## Mo₃Ta [No. 123]
PET-OMAD-S (machine-learned potential) results
unit-cell volume (4 atoms): 63.32 Å³

## GePdSi [P4/nmm]
PBEsol results
unit-cell volume (6 atoms): 96.16 Å³

## NiCo₂Al₁₂ [No. 12]
EAM (force field) results
remark: doubtful: it relaxed to a cell whose proportions differ from the given one's by over 8%
unit-cell volume (Z = 2): 450.2 Å³
volume per atom: 15.01 Å³

## ordered BeCdS₁.₅Se₀.₅ [No. 156]
WC results
unit-cell volume: 158.3 Å³
number of atoms in the cell: 8